Simulation summary

| crystal | symmetry | system | functional | remark | result |
|---|---|---|---|---|---|
| PtRh$_4$La$_2$As$_3$ | P$\bar{4}$m2 | - | r2SCAN | - | interband ε2 (3 eV) 12; interband ε2 (5 eV) 9.1 |
| OsY$_2$KO$_6$ | P2$_1$/c | - | r2SCAN | - | energy above hull 127 meV/atom; cohesive energy 5.97 eV/atom; density 5.99 g/cm³; formation energy with spin-orbit coupling -2.550 eV/atom |
| half-Heusler SnPdZr | - | temperature: 300 | HSE06 | - | lattice thermal conductivity along c at 300 K by the Boltzmann equation in HSE06 16.22 W/(m K) |
| Zn$_2$Rh$_3$Sb | P$\bar{3}$m1 | uniaxial strain ∥ [11$\bar{2}$0]: +3%, transverse dimensions constant | r2SCAN | - | lowest optical phonon at the zone centre (negative if imaginary) 88.47 cm⁻¹ |
| GaAl$_3$Sb$_3$P | R3m | - | PBEsol | - | Vickers hardness (empirical estimate) 4.922 GPa; longitudinal speed of sound in a polycrystal 4.908 km/s; transverse speed of sound in a polycrystal 2.764 km/s; elastic Debye temperature 306.7 K |
| PtCo$_2$Nb$_2$ | P4/mbm | - | r2SCAN | - | log moment slope with log volume 5.96; hydrostatic bulk modulus 223 GPa |
| ordered MgSe$_{0.5}$S$_{0.5}$ | I$\bar{4}$2d | - | r2SCAN | signs depend on the cell's orientation | piezoelectric strain coefficient (d14) -9.1 pC/N; piezoelectric strain coefficient (d36) -9.0 pC/N |
| rhombohedral SmOF | - | - | HSE06 | 4f levels left out | theoretical least direct gap 6.24 eV |
| Dion–Jacobson Ta$_3$Ba$_2$CsO$_{10}$ | - | vacancy on the tantalum sublattice, defect at 1d (0.5, 0.5, 0.5), synthesis conditions under which it forms most readily | r2SCAN with HSE06 band edges | - | formation energy with Fermi level in mid gap 6.06 eV |
| TaFeKS$_3$ | P2$_1$/m | - | r2SCAN | - | nearest neighbours (Fe–S) 2.28 Å; nearest neighbours (Ta–S) 2.45 Å; nearest neighbours (K–S) 3.12 Å |
| rhombohedral perovskite AlPrO$_3$ | - | - | r2SCAN | - | nearest neighbours (Al–O) 1.90 Å; nearest neighbours (Pr–O) 2.45 Å |
| In$_5$AgS$_8$ | F$\bar{4}$3m | vacancy on the sulfur sublattice, Wyck. 16e, frac. coords [0.87, 0.87, 0.87] | DD-RSH-CAM | further charges may be stable | transition level above valence band (+2/+1) 1.24 eV; transition level below conduction band (+2/+1) 0.05 eV; transition level above valence band (+1/0) 1.27 eV; transition level below conduction band (+1/0) 0.01 eV |
| CoCrGe | P6$_3$/mmc | - | r2SCAN | - | bulk modulus 164 GPa |
| Sn$_3$Al$_2$Sr$_3$ | Cmcm | - | r2SCAN | - | interband ε2 (0.5 eV) 40; interband ε2 (0.75 eV) 26; interband ε2 (1 eV) 20; interband ε2 (1.25 eV) 17; interband ε2 (1.5 eV) 16; interband ε2 (2 eV) 19 |
| Ga$_5$Y$_4$Ge$_2$ | P2/m | - | r2SCAN | - | field gradient Vzz (Ge) -7.25 ×10²¹ V/m²; field gradient's asymmetry (Ge) 0.54; quadrupole coupling size (Ge) 34.4 MHz; highest NQR line (Ge) 5.59 MHz |
| Cd$_6$S$_5$Se | C222 | - | PBEsol | - | volume 25.2 Å³/atom |
| Pt$_2$Ni | P2$_1$/c | - | r2SCAN | - | mean Bader charge (Ni) 0.49 e; mean Bader charge (Pt) -0.24 e |
| BiSn | Fmmm | - | r2SCAN+rVV10 | - | electrons per atom (filled shells, Sn 5s) 1.6; band centre from the Fermi level (filled shells, Sn 5s) -6.91 eV; electrons per atom (filled shells, Sn 5p) 2.4; band centre from the Fermi level (filled shells, Sn 5p) -3.03 eV; electrons per atom (filled shells, Bi 6s) 1.9; band centre from the Fermi level (filled shells, Bi 6s) -10.87 eV |
| Mg$_5$BaAs$_4$ | P$\bar{3}$m1 | selenium substitutional on arsenic, 2d (1/3, 2/3, z) with z = 0.85 | HSE06 | - | transition level above valence band (+1/0) 1.37 eV; transition level below conduction band (+1/0) 0.02 eV |
| NbNpRb$_2$O$_6$ | Fm$\bar{3}$m | - | r2SCAN | - | distance to the next valence band of its spin 0.66 eV |
| Nb$_2$NaKO$_6$ | Pm | (001) biaxial strain, ε = -1.5% | PBEsol | - | volume 12.5 Å³/atom |
| IrGe (001)/WO$_3$ (001) interface | - | - | r2SCAN+rVV10 with HSE06 band edges | this method failed a lab check: a barrier's change between two metals on one substrate | electron barrier -0.390 eV; hole barrier 2.05 eV |
| ScBaO$_3$ | Pm$\bar{3}$m | - | r2SCAN | - | plasma frequency 2.56 eV; rms Fermi velocity 2.27 ×10⁵ m/s; resistivity times mean free path 18.5 ×10⁻¹⁶ Ω m²; spin polarisation of current -100 % |
| Al$_2$CaTe$_4$ | P4/nbm | tellurium interstitial, at the allowed chemical potentials that minimize its formation energy | r2SCAN+rVV10 with HSE06 band edges | - | formation energy with Fermi level in mid gap 1.29 eV |
| Ta$_3$LiO$_8$ | C2/c | - | r2SCAN | - | strongest infrared line 594 cm-1; strongest infrared line's intensity 3178 km/mol; total infrared intensity 17689 km/mol; highest polar longitudinal frequency 908 cm-1 |
| (210)-oriented ZnRh$_5$Sc$_2$B$_2$ surface | P4/mbm | Sc termination above Rh$_2$Zn (out of Rh$_3$Zn) and Sc | r2SCAN | - | work function 4.08 eV |
| Ga$_2$CoSe$_3$ | C2/m | - | r2SCAN+rVV10 | - | energy of formation -0.49 eV/atom |
| In2S | Cmcm | -1.5% biaxial strain in the (001) plane | PBEsol | - | density of states within about 0.2 eV of the Fermi level 0.243 states/eV per atom; mean in-plane stress, positive in tension -2.195 GPa |
| AuLaSO$_2$ | P2$_1$ | - | PBEsol | - | theoretical band gap 1.13 eV |
| SnHfS$_3$ | Pnma | vacancy on the tin sublattice, at the allowed chemical potentials that minimize its formation energy | r2SCAN+rVV10 with HSE06 band edges | further charges may be stable | formation energy with Fermi level in mid gap 1.07 eV |
| ZrCa$_4$N$_4$ | P$\bar{1}$ | - | r2SCAN | - | energy above hull 0.0 meV/atom; cohesive energy 5.01 eV/atom; density 3.35 g/cm³ |
| Zn4SSe3 | P3m1 | - | Stillinger-Weber (force field) | without LO-TO splitting | top optical phonon 439 cm-1 |